| Compound | Functional | Remark | Ec(top layer) - Ec(bottom layer) [eV] |
|---|---|---|---|
| bilayer with tungsten sulfoselenide on top of hafnium disulfide | r2SCAN+rVV10 with HSE06 band edges | - | 0.862 |
| bilayer with cadmium bromide on top of tin monosulfide | r2SCAN+rVV10 with HSE06 band edges | - | -0.599 |
| PtSeTe on MoTeS | r2SCAN+rVV10 with HSE06 band edges | unreliable, as it has next to no gap | 0.846 |
| bilayer with HfSSe on top of WSi2N4 | r2SCAN+rVV10 with HSE06 band edges | - | -1.847 |
| bilayer with hafnium trisulfide on top of phosphorene | r2SCAN+rVV10 with HSE06 band edges | - | -0.811 |
| bilayer with PtSTe on top of Mo0.75W0.25S2 | r2SCAN+rVV10 with HSE06 band edges | - | 0.257 |
| HfSSe on WTeS | r2SCAN+rVV10 with HSE06 band edges | - | -0.402 |
| bilayer with Sb2Te2Se on top of indium monoselenide | r2SCAN+rVV10 with HSE06 band edges | - | -0.411 |
| bilayer with calcium hydroxide on top of hafnium disulfide | r2SCAN+rVV10 with HSE06 band edges | - | 3.82 |
| bilayer with magnesium iodide on top of In2Se3-tet | r2SCAN+rVV10 with HSE06 band edges | - | 1.48 |
| bilayer with WSTe on top of palladium disulfide | r2SCAN+rVV10 with HSE06 band edges | - | 0.970 |
| bilayer with WTeSe on top of bismuth oxybromide | r2SCAN+rVV10 with HSE06 band edges | - | 0.931 |